Q: What does r²SCAN give for Na2Cd2AsP (P-4m2, No. 115) (remark: doubtful: the gap is so narrow that the bands may be inverted)?
A: The electron band mass is 0.03 m_0.

Task: estimate the r²SCAN result for LiAgZn2F8 (Cmmm, No. 65).
Answer: electron band mass 4.60 m_0

Task: estimate the r2SCAN+rVV10 result for NaPuSnCl6 (P-31c).
Answer: electron band mass 27.00 m_0

Q: What does HSE give for Rh4Sb4SeS3 (R3, No. 146)?
A: The electron band mass is 1.61 m_0.

Q: What does r²SCAN give for ZnCr2Se2S2 (F-43m, No. 216)?
A: The electron band mass is 1.00 m_0.

Q: What does vdW-DF2 give for CsTlIn2Cl4 (P2/m, No. 10) (remark: doubtful)?
A: The electron band mass is 0.49 m_0.

Task: estimate the MS1 result for Ti2SnO6 (P-31m, No. 162).
Answer: electron band mass 0.85 m_0

Task: estimate the r2SCAN+rVV10 result for C9H12N2O (P2_1, No. 4).
Answer: electron band mass 3.30 m_0